First-principles data

| crystal | symmetry | method | M_tot [μB per formula unit] |
|---|---|---|---|
| Li6Mg7Ge2As4 | P3m1 | r2SCAN meta-GGA | 0.00 |